First-principles data

r²SCAN+rVV10 run on Br₂Cl₆Zr (#15) finished: cell volume (36 atoms) = 1061 Å³, volume per atom = 29.46 Å³
r²SCAN run on HgPb₃Zr₅ (#193) finished: cell volume = 410.8 Å³, number of formula units Z = 2
GGA-PBEsol run on InGaAlP3 (P3m1) finished: cell volume = 131.3 Å³, number of atoms in the cell = 6
GGA-PBE run on Rb2Mg2SbBi (P4mm) finished: cell volume (6 atoms) = 215.3 Å³
SevenNet-l3i5 (machine-learned potential) run on AsNa₂O₄Y (#10) finished: cell volume = 106.9 Å³, number of atoms in the cell = 8
r²SCAN run on As₂Be₂Ca (#164) finished: cell volume (Z = 1) = 88.20 Å³
GGA-PBEsol run on SnTi₃ (#221) finished: cell volume = 69.41 Å³, number of formula units Z = 1, volume per atom = 17.35 Å³
SOGGA run on GeO₈SiZr₂ (#119) finished: cell volume = 270.9 Å³, number of atoms in the cell = 24
MACE-MPA-0 (machine-learned potential) run on BaO₂Ru₂S₄ (#5) (remark: doubtful: it relaxed to a cell whose proportions differ from the given one's by over 8%) finished: cell volume = 372.7 Å³, number of atoms in the cell = 18
PBE+D3(BJ) run on BiF₃ (bismuth(III) fluoride) (#62) finished: cell volume = 216.4 Å³, number of atoms in the cell = 16
r²SCAN run on high carnegieite (AlNaO₄Si) finished: cell volume = 394.8 Å³, number of formula units Z = 4, volume per atom = 14.10 Å³
GGA-PBEsol run on Ti2Co3Al (P4/mmm) finished: cell volume (Z = 1) = 73.88 Å³, volume per atom = 12.31 Å³
r²SCAN+rVV10 run on Cl₄GaHg (#2) finished: cell volume (12 atoms) = 317.9 Å³, volume per atom = 26.49 Å³
r²SCAN run on Mo₅SiV₆ (#71) finished: cell volume = 337.7 Å³, number of atoms in the cell = 24
r²SCAN run on Fe₅Ni₄ (#139) finished: cell volume = 202.5 Å³, number of formula units Z = 2, volume per atom = 11.25 Å³
GGA-PBEsol run on InGa2P3 (Imm2) finished: cell volume = 260.6 Å³, number of formula units Z = 2, volume per atom = 21.71 Å³
r²SCAN+rVV10 run on Ge₂TcTh (#62) finished: cell volume (16 atoms) = 320.5 Å³
AM05 run on Sr2Al2O5 (C2/m) finished: cell volume (Z = 2) = 230.4 Å³
r²SCAN run on BaCd₂Sb (#99) finished: cell volume = 132.2 Å³, number of formula units Z = 1
PET-OMat-S (machine-learned potential) run on HfSi₆W₂ (#12) finished: cell volume (18 atoms) = 261.4 Å³
r²SCAN+U+rVV10 run on AsGeNi₂O₇Rb (#148) finished: cell volume (hexagonal axes, 72 atoms) = 921.6 Å³
MACE-MPA-0 (machine-learned potential) run on AlO₂Pd (#166) finished: cell volume (hexagonal axes, 12 atoms) = 127.8 Å³
MACE-MPA-0 (machine-learned potential) run on FeMnV (#129) finished: cell volume = 72.75 Å³, number of formula units Z = 2
rVV10 run on Ne (Fm-3m) (remark: doubtful: two programs disagree under rVV10) finished: cell volume (4 atoms) = 74.01 Å³, volume per atom = 18.50 Å³
GGA-PBEsol run on Mn₅Pd (#47) finished: cell volume = 66.76 Å³, number of atoms in the cell = 6
AM05 run on Cs2PdF6 (Fm-3m) finished: cell volume = 709.2 Å³, number of formula units Z = 4, volume per atom = 19.70 Å³
HSE run on Mo₅Ta (#65) finished: cell volume (Z = 2) = 189.4 Å³
MACE-MPA-0 (machine-learned potential) run on Pb2HfTiO6 (R3m) finished: cell volume (hexagonal axes) = 411.8 Å³, number of formula units Z = 3
HSE run on CrNb₂V (#123) finished: cell volume = 60.10 Å³, number of atoms in the cell = 4
r²SCAN run on LiRuB (Pbcm) finished: cell volume = 150.7 Å³, number of formula units Z = 4
GGA-PBEsol run on Bi₂Mg₄RbSb (#123) finished: cell volume (Z = 1) = 250.6 Å³
DFT-LDA run on As₃BiSiSnZn₂ (#1) finished: cell volume (Z = 1) = 195.3 Å³